At the r²SCAN with HSE06 band edges level, substitutional F on the O site in cubic Lu2O3 (in the growth that favours it most) (remark: further charges may be stable) shows a formation energy with the Fermi level at midgap of -1.36 eV. At the r²SCAN+rVV10 with HSE06 band edges level, La on Hg's site in CsLiHgS2 (Cmme) (in the growth that favours it most) shows a formation energy with the Fermi level at midgap of 2.22 eV. According to r2SCAN meta-GGA, Mg2ZrPt3 (P-3m1) has a calculated density of 11.9 g/cm^3. At the r²SCAN+rVV10 level, amorphous Ge34Sb34Te32 (remark: a learned potential made the glass) shows a harmonic lattice specific heat C_V at 500 K of 0.230 J/(g K) and a harmonic lattice specific heat C_V at 600 K of 0.231 J/(g K).